Computed values

crystal; space group; theory; theoretical band gap [eV]
WHgAsPSe₂; P3m1; DD-RSH-CAM with spin-orbit coupling; 1.00